Compound  Symmetry  Method  Remark  Result
glassy (ZrO₂)₀.₉₁₃(La₂O₃)₀.₀₈₇  -  r2SCAN+rVV10  a learned potential made the glass  mass density (ρ) 5.611 g/cc; Young's modulus E 124.689 GPa; average cation coordination number 6.614; mean bond length 2.200 angstrom; energy of formation -3.693 eV atom⁻¹
W₃Ni₂Ir₂  Cmmm, No. 65  DFT (r2SCAN)  metallic, and in good metals electrons carry most of the heat  K/μ 2.10; speed of sound (longitudinal) 5.40 km s⁻¹; transverse sound velocity 2.91 km s⁻¹; mean acoustic wave velocity 3.25 km s⁻¹; Debye temp. 405 K; theoretical minimum κL 1.1 W/mK